Computed values

formula  space group  case  functional  remark  result
Al₂F₄Se  C2/m  -  r2SCAN+rVV10  -  net magnetic moment μ 0.0 μB/atom
Be₁₂Nb  I4/mmm  -  DFT (r2SCAN)  -  reflectance (λ = 450 nm) 45 %; reflectance (λ = 550 nm) 50 %; reflectance (λ = 633 nm) 54 %; reflectance (λ = 650 nm) 54 %
Ca₂IrLa  Cmcm  -  r2SCAN+rVV10  -  electronic density of states N(EF) with SO coupling 0.49 per eV per atom; cohesive energy per atom with spin-orbit coupling (SOC) 4.23 eV/atom
Cl₈CrCsGe₂  P3̄  -  r2SCAN+U+rVV10  -  4p orbital population per Ge atom (occupied states) 1.5; 3p orbital population per Cl atom (occupied states) 5.4; centroid of the occupied Cl 3p PDOS (E_VBM = 0) -2.41 eV
Pnma SrGd2O4(100) on P21/m V2O5(001)  -  -  r2SCAN+rVV10 with HSE06 band edges  4f levels left out  barrier height for holes going from the film to the substrate 1.67 eV; barrier height for electrons going from the substrate to the film 3.92 eV
MnNiO₆Sc₂  R3  -  r2SCAN+U  -  volume 11 Å³/atom
amorphous In59Ga22Al19 oxide  -  -  r2SCAN+rVV10  a learned potential made the glass; this method failed its lab check; its conductivities tend to be low  Allen–Feldman thermal conductivity κAF at T = 600 K 0.855 W m-1 K-1
As₃Ba₂Cd₂  C2/m  for T = 300 K  r2SCAN+rVV10  -  lattice thermal conductivity along the a axis 1.6 W m-1 K-1; phonon thermal conductivity along b 2.2 W m-1 K-1; κph ∥ c 1.7 W m-1 K-1
AsBeH  Pmc2₁  -  DFT (r2SCAN)  -  electron effective mass along [001] 0.097 m_e; electron effective mass along the b axis 0.21 m_e; me* along a 0.29 m_e
amorphous Si68H23N9 at 2.137 g/cm³  -  -  r2SCAN with HSE06's shift  a learned potential made the glass; this method failed a lab check: refractive index  RI at 633 nm 3.601
LiNbIrAl  F-43m  -  vdW-DF-C09  -  B0 183 GPa
Ge₂Tc₄Th  Cmmm  -  DFT (r2SCAN)  -  reflectance (λ = 450 nm) 58 %; reflectance (λ = 550 nm) 55 %; reflectance (λ = 633 nm) 54 %; reflectance (λ = 650 nm) 54 %
Bi₅S₇  C2/m  -  r2SCAN+rVV10  -  volume 26 Å³/atom
KLi₆O₆P  R3̄m  -  hybrid DFT (HSE06)  -  computed minimum direct band gap 5.897 eV
Cs₂H₈Mg₃  C2/m  -  DFT (r2SCAN)  -  electron effective mass for density of states calculations 0.53 m_e; effective density of states for electrons at T = 300 K 9.6e+18 per cm³; energy separation between the two lowest conduction bands 0.90 eV; effective hole mass 1.6 m_e; mh* (DOS) 3.4 m_e; Nv at 300 K 1.6e+20 per cm³
Pu2C3-type C₃Y₂  -  uniaxial strain ∥ [110]: -1%  mBEEF  -  volume 14 Å³/atom